Simulation summary

CsRbNaTlF6 (F-43m) by derived from HSE06, and from the study of self-trapping (r2SCAN, with the carrier's self-interaction removed), with any spin-orbit correction -> calculated E_g (incl. any SOC shift) − small electron polaron level depth 2.53 eV